Ti3Nb3Al2C4 (space group P3m1) by MACE-MPA-0 (machine-learned potential) => cell volume V 157.8 Å³, number of atoms in the cell 12, volume per atom 13.15 Å³
Ni2C (space group Pbcn) by r2SCAN => unit cell volume (12 atoms) 110.9 Å³
antiperovskite MgCo3C by PET-OMat-S (machine-learned potential) => unit-cell volume 53.62 Å³, number of atoms in the cell 5, volume per atom 10.72 Å³
Y6As5S (space group C2/m) by SevenNet-0 (machine-learned potential) => cell volume V 583.5 Å³, number of atoms in the cell 24
Re47Sn (space group P-62m) by PBEsol => cell volume V (48 atoms) 702.7 Å³
HfMoN2 (space group P-6m2) by PBEsol => cell volume V 49.35 Å³, number of atoms in the cell 4
V3B4 (space group Immm) by r2SCAN => cell volume V 118.4 Å³, number of atoms in the cell 14
In2Hf7N8 (space group P-6m2) by r2SCAN => cell volume 226.8 Å³, number of atoms in the cell 17
Sn2S3Se (space group P-1) by SevenNet-0+D3(BJ) (machine-learned potential) => volume of the unit cell 279.6 Å³, number of atoms in the cell 12
RuCu2Co3 (space group P3m1) by MACE-MPA-0 (machine-learned potential) => cell volume (6 atoms) 71.17 Å³
ZrNiGe (space group P6_3mc) by PBE => cell volume (12 atoms) 200.4 Å³
LaRuRh (space group Imma) by HISS => unit cell volume (12 atoms) 223.8 Å³, volume per atom 18.65 Å³
LaNiAl3 (space group I-4m2) by r2SCAN => unit-cell volume (10 atoms) 194.7 Å³, volume per atom 19.47 Å³
K4MgF5 (space group I4/m) by r2SCAN => unit cell volume (Z = 2) 394.6 Å³
L12 TiCo3 (space group Pm-3m) by PBEsol => volume of the conventional unit cell 44.44 Å³, number of atoms in the cell 4
Ag2SrSnCl6 (space group R3) by rev-vdW-DF2 => unit cell volume (hexagonal axes) 830.6 Å³, number of atoms in the cell 30
Heusler Pd2TiSn (space group Fm-3m) by PBE => conventional cell volume 270.7 Å³, number of atoms in the cell 16
L11 PdPt (space group R-3m) by EAM (force field) => volume of the unit cell (hexagonal axes) 88.36 Å³, number of atoms in the cell 6
MgCdZn2O4 (space group Pm) by PBEsol => cell volume (8 atoms) 103.0 Å³
CoNi4Fe3 (space group Cmm2) by PET-OMat-S (machine-learned potential) => conventional cell volume 178.3 Å³, number of atoms in the cell 16, volume per atom 11.15 Å³
PrNi5 (space group P6/mmm) by PBE+D3 => unit cell volume (6 atoms) 82.68 Å³
Ba6MgZn2In3 (space group Immm) by PET-OMat-S (machine-learned potential) => unit cell volume 911.5 Å³, number of atoms in the cell 24
InGeTe3 (space group R-3) by HSE06+D3 => cell volume (hexagonal axes, Z = 6) 884.4 Å³
C4H3N3 (space group Pc) by r²SCAN+D3(BJ)-ATM => cell volume 209.8 Å³, number of formula units Z 2
MnP-type RuP by PBEsol => conventional cell volume (8 atoms) 105.2 Å³, volume per atom 13.15 Å³
Rb4U3SnO12 (space group Im-3m) by r2SCAN => unit-cell volume 666.8 Å³, number of atoms in the cell 40
SrAg2ZrF8 (space group Pmmm) by r2SCAN => cell volume 175.2 Å³, number of formula units Z 1
Y6Mg2AlIn3 (space group I4mm) by HSE06 => unit cell volume 627.2 Å³, number of formula units Z 2, volume per atom 26.14 Å³
Al2MoW4 (space group R-3m) by PBEsol => unit cell volume (hexagonal axes, 21 atoms) 323.2 Å³
Ni3S4 (space group Fd-3m) by PBE => conventional cell volume (Z = 8) 840.4 Å³
LiBF4 (space group I41/a) by r2SCAN => unit cell volume 257.8 Å³, number of formula units Z 4
LiCoNi2N (space group P4/mmm) by r2SCAN => volume of the conventional unit cell (Z = 1) 51.55 Å³